At the OFR2 level, MgCoNiIn intermetallic (F-43m, no. 216) (remark: doubtful) shows a heat of formation of -0.1 eV atom⁻¹. At the r2SCAN+rVV10 level, Rb2ZrCl4F2 (C2/m, no. 12) shows an absolute value of the nuclear quadrupole coupling constant of zirconium of 70.9 MHz, a highest Zr NQR frequency of 21.3 MHz, a principal EFG component V_zz at the Cl site of 5.83 ×10²¹ V/m², an asymmetry parameter of the electric field gradient at Cl of 0.50, an absolute value of the nuclear quadrupole coupling constant of chlorine of 11.5 MHz and a highest Cl NQR frequency of 6.00 MHz. According to optB88-vdW, Cs2Au2ZrS3Se (P1, no. 1) (remark: doubtful) has a direction-averaged hole mass m_h (harmonic mean) of 0.772 mₑ. In the lab, CrCl3 (C2/m) shows a formation enthalpy of -570.3 kJ/mol (monoclinic, 298 K). At the MS2 level, monoclinic CrCl3 shows a heat of formation of -1.4 eV atom⁻¹.